Computed values

We ran r²SCAN+rVV10 on orthorhombic Ba<sub>2</sub>LuInSe<sub>5</sub> (Cmc2<sub>1</sub>, No. 36) (absolute temperature 600 K) and found that its lattice contribution to the thermal conductivity is 0.91 W/m·K, its isotopically pure lattice thermal conductivity is 0.92 W/m·K, its lattice thermal conductivity of a polycrystal with 100 nm grains is 0.78 W/m·K, its lattice thermal diffusivity α<sub>L</sub> is 0.65 mm²/s, its volumetric heat capacity at constant volume is 1.40 MJ/(m³ K) and its heat-capacity-weighted relative anharmonic linewidth (% of phonon frequency) is 3.4.